With r²SCAN, we obtain for K-phase YSiO2N (C2/c) an electrons per atom (filled shells, Y 4d) of 1.1, a band centre from the valence band top (filled shells, Y 4d) of -2.81 eV, an electrons per atom (filled shells, Si 3p) of 1.0, a band centre from the valence band top (filled shells, Si 3p) of -4.15 eV, an electrons per atom (filled shells, O 2p) of 5.0 and a band centre from the valence band top (filled shells, O 2p) of -2.87 eV.
Calculations on substitutional Hf on the Si site complexed with substitutional Hf on the Si site in beta-N4Si3 with r²SCAN yield a transition level above valence band (0/-1) of 3.52 eV and a transition level above valence band (-1/-2) of 4.25 eV.